First-principles data

According to r2SCAN, Rb8Co3O8 (C2/m) (remark: the magnetic order is undecided) has a largest local moment of 2.57 μB, a saturation magnetization of 0.00 T and an energy by which FM order is favored over the best competing order of 0.0 meV per magnetic atom. At the r2SCAN+U level, K2Mn7Fe4O20(OH)2 (C2/m) shows a largest local moment of 3.91 μB, a saturation magnetization of 0.34 T and an energy by which FM order is favored over the best competing order of -44 meV per magnetic atom.